DFT (r2SCAN) run on Mg₂Ag₃Ga₂ (space group No. 71) finished: interband ε2 at 3 eV = 9.0, interband ε2 at 5 eV = 2.8
DFT (r2SCAN) run on CaPdAgAu (space group No. 119) finished: unscreened Drude plasma frequency ħω_p = 5.50 eV, smallest principal Drude plasma energy ħω_p = 5.39 eV, lowest bulk plasmon energy = 9.08 eV, −ε1/ε2 at 633 nm = 0.56, solar absorptance at zero transmittance = 39 %, visible light transmission (VLT) through a 10 nm film = 40 %
hybrid DFT (HSE06) run on Cu₂MnAsO₆ (space group No. 1) finished: largest magnitude of the magnetisation integrated over one Mn-centred atomic sphere = 4.01 μ_B, largest magnitude of the magnetisation integrated over one Cu-centred atomic sphere = 1.02 μ_B, largest magnitude of the magnetisation integrated over one O-centred atomic sphere = 0.13 μ_B
rev-vdW-DF2 run on magnesium germanium arsenide (space group No. 33) finished: orientationally averaged effective hole mass (harmonic average) = 0.175 m_e
r2SCAN+rVV10 run on I4/mmm SrGa₄(112) on P4̄m2 InGaAs₂(100) [zincblende (110)] finished: shortest nearest-neighbour distance across the interface = 2.51 Å, potential step due to the interface dipole = -0.72 eV
DFT-PBEsol run on Hf₃TiP₄ (space group No. 156) finished: formation enthalpy = -1.35 eV/atom
DFT (r2SCAN) run on La2Cu4Ga3Al (space group P-4m2) finished: ρλ product along the least favorable axis = 18.0 ×10⁻¹⁶ Ω m²
r2SCAN+U run on V₂MoO₅ (space group No. 2) finished: formation enthalpy = -2.33 eV/atom